DFT results

hafnium telluride (Hf3Te2) (I4/mmm) | r2SCAN+rVV10 | heat capacity C_v at 50 K: 54.0 J/(mol K) | heat capacity C_v at 100 K: 97.0 J/(mol K) | heat capacity C_v at 200 K: 116.5 J/(mol K) | heat capacity C_v at 298 K: 121.0 J/(mol K) | heat capacity C_v at 600 K: 124.0 J/(mol K) | heat capacity C_v at 1000 K: 124.5 J/(mol K)